DFT results

- calcium bismuth iodide Ca2BiI (space group R-3m): LDA cell volume V (hexagonal axes, Z = 3) 393.7 Å³, volume per atom 32.81 Å³
- magnesium titanium nickel antimonide MgTiNi2Sb2 (space group I-42d): HSE volume of the conventional unit cell 418.8 Å³, number of formula units Z 4
- calcium aluminum carbide CaAl2C2 (space group P-3m1): LAK volume of the conventional unit cell 65.18 Å³, number of atoms in the cell 5, volume per atom 13.04 Å³
- barium iridium fluoride BaIrF (space group R-3m): r2SCAN+rVV10 unit cell volume (hexagonal axes) 405.0 Å³, number of atoms in the cell 18
- Co2TaAl intermetallic (space group P4/mmm): r²SCAN cell volume 50.28 Å³, number of atoms in the cell 4
- hexagonal CdTe (space group P63mc): Stillinger-Weber (force field) unit-cell volume (4 atoms) 135.9 Å³, volume per atom 33.98 Å³
- hexagonal close-packed Ni: ADP (force field) cell volume 21.90 Å³, number of atoms in the cell 2
- Fr2PtH2 (space group I4/mmm): GGA-PBEsol volume of the unit cell 260.0 Å³, number of formula units Z 2
- In3Ga2P3As2 (space group Imm2): LDA volume of the unit cell 471.4 Å³, number of formula units Z 2, volume per atom 23.57 Å³
- hemimorphite (Zn4Si2O7(OH)2·H2O): RPBE unit cell volume 498.0 Å³, number of atoms in the cell 40, volume per atom 12.45 Å³
- UGe3S6 (space group P21/m): r2SCAN+rVV10 cell volume (20 atoms) 461.6 Å³, volume per atom 23.08 Å³
- zirconium tungsten oxide ZrWO4 (space group C2/c): r²SCAN volume of the unit cell (Z = 4) 263.0 Å³